DFT-r2SCAN gives W3Si2O13 (space group R-3) a cell volume V (hexagonal axes, 54 atoms) of 776.0 Å³.
DFT-r2SCAN gives AlWReO8 (space group P2_1/m) a cell volume V (22 atoms) of 318.6 Å³.
DFT-r2SCAN gives W5Ge3 (space group I4/mcm) a cell volume V of 483.5 Å³ and a number of formula units Z of 4.
DFT-r2SCAN predicts that Na2CoS2 (space group Ibam) has a cell volume V (Z = 4) of 404.4 Å³ and a volume per atom of 20.22 Å³.
DFT-PBEsol predicts that Sr4Ir4Ga2SiGe (space group I4mm) has a cell volume V of 542.7 Å³ and a number of atoms in the cell of 24.
DFT-HSE06 gives RbK3Se2 (space group P4_2/mcm) a cell volume V of 474.0 Å³ and a number of formula units Z of 2.
DFT-r2SCAN predicts that LiCr5S8 (space group C2/m) has a cell volume V (Z = 2) of 481.6 Å³.
DFT-HSE06 predicts that Hf2InGa (space group P4/mmm) has a cell volume V of 79.47 Å³ and a number of formula units Z of 1.